Crystal	Space group	Theory	Mean distance from the O site to its first shell of neighbours [Å]
CsLiMgO₂	C2/m	hybrid DFT (HSE06)	2.006